r2SCAN gives YAl<sub>7</sub>N<sub>8</sub> (Cm) (at 600 kelvin) a κ<sub>lat</sub> (a axis) of 17 W/mK, a lattice thermal conductivity along [010] of 19 W/mK and a lattice part of the thermal conductivity along c of 18 W/mK.

r2SCAN predicts that Ca<sub>2</sub>Zr<sub>7</sub>O<sub>16</sub> (R-3) (at 600 kelvin) has a κ<sub>lat</sub> (a axis) of 2.8 W/mK, a lattice thermal conductivity along [010] of 2.8 W/mK and a lattice part of the thermal conductivity along c of 2.7 W/mK.